First-principles data

Ag2S (Cmcm); r2SCAN; isochoric specific heat capacity (298 K): 0.288 kJ/(kg K)
monoclinic ZrCs₂Ge₂O₇ (C2/c, monoclinic); r2SCAN; V/N: 16.4 A^3/atom
La2Ti3O9 (P-1); r2SCAN shifted to the HSE06 gap; refractive index at 589 nm for light polarized at 18° to b: 2.10; refractive index at 44° from [001] at a wavelength of 589 nm: 2.17; real part of the refractive index at 589 nm with the electric field 28° off the a axis: 2.20
BiPaSe4 (P2/m); r2SCAN+rVV10; E above hull: 9 meV/atom; cohesive energy Ec: 4.42 eV per atom; density: 6.84 g/cm^3; heat of formation with spin-orbit effects included: -1.009 eV per atom
Si(100) (Fd3̄m)/GaSb(100) (F4̄3m) stack; r2SCAN+rVV10 with HSE06 band edges; hole barrier from Si into GaSb: -0.39 eV; electron barrier from GaSb into Si: 0.11 eV [experiment: the interface of Si with GaSb: valence band offset = 0.05 eV (Si's edge is the higher, (110) face, amorphous Si on GaSb(110), photoemission), conduction band offset = 0.49 eV (in size, (110) face, amorphous Si on GaSb(110), staggered gaps, photoemission)]
rhombohedral CsBrF₆ (R3̄, rhombohedral), electrons; r2SCAN+SOC (remark: The electrons are so heavy that they may hop rather than move in bands, which the calculation assumes); Seebeck coefficient at 600 K and a carrier concentration of 1e+18 cm⁻³: -808 μV/K; Seebeck coefficient at 600 K and a carrier concentration of 1e+19 cm⁻³: -610 μV/K; Seebeck coefficient at 600 K and a carrier concentration of 1e+20 cm⁻³: -411 μV/K; Seebeck coefficient at 600 K and a carrier concentration of 1e+21 cm⁻³: -208 μV/K
monoclinic Co₅(HPO₄)₂(PO₄)₂·4H₂O (C2/c, monoclinic); r2SCAN+U; average Co Bader charge: 1.49 e; average H Bader charge: 0.65 e; average P Bader charge: 3.88 e; average O Bader charge: -1.47 e
UPS (P4/nmm); HSE12; highest spin magnetic moment among all atomic sites: 1.852 Bohr magnetons [experiment: ordered moment = 1.6 μB (ZrSiS type, for U)]